First-principles data

We ran r2SCAN+rVV10 on As2 Cu1 In3 Se2 [No. 115] and found that its cell volume V is 209.3 Å³, its number of atoms in the cell is 8 and its volume per atom is 26.16 Å³.
We ran r2SCAN+rVV10 on Ag1 Nd1 Se2 [No. 113] and found that its unit cell volume is 209.4 Å³ and its number of formula units Z is 2.